r2SCANh run on lithium metaarsenate [P-31m, trigonal] finished: unit cell volume (10 atoms) = 98.00 Å³, volume per atom = 9.800 Å³